DFT results

At the PET-OMAD-S (machine-learned potential) level, layered perovskite Ca3Ti2O7 shows a cell volume of 563.9 Å³ and a number of atoms in the cell of 48.

At the HSE03 level, RhAu2Zn3 (No. 123) shows a unit-cell volume of 90.63 Å³ and a number of atoms in the cell of 6.

At the DFT-PBEsol level, WRh3 (No. 221) shows a unit cell volume of 55.60 Å³ and a number of formula units Z of 1.

According to DFT-PBEsol, TiGa2 (No. 191) has a cell volume (3 atoms) of 45.79 Å³.